Computed values

| Compound | Symmetry | Theory | Perceptual lightness L* | CIELAB red-green coordinate a* | Colour coordinate b* | Chroma C* |
|---|---|---|---|---|---|---|
| Y3Te4 | #12 | r²SCAN+rVV10 | 60 | -5 | -6 | 8 |